Calculated properties

Formula, Space group, System, Functional, Remark, Maximum PF/τ at 300 K [×10¹⁰ W/(m K² s)], Maximum PF/τ at 600 K [×10¹⁰ W/(m K² s)], Maximum PF/τ at 900 K [×10¹⁰ W/(m K² s)]
CdAl4P4Se, R3m, electrons, r2SCAN+SOC, -, 8.9, 22, 34
orthorhombic Ta3O7F, Cmmm, free holes, r2SCAN+SOC, -, 17, 30, 44
tetragonal MgZn2F6, P42/mnm, electrons in the conduction band, r2SCAN+SOC, -, 3.0, 8.2, 15
monazite-type CaSO4, P21/c, free holes, r2SCAN+SOC, "The holes are so heavy that they may hop rather than move in bands, which the calculation assumes", 11, 14, 14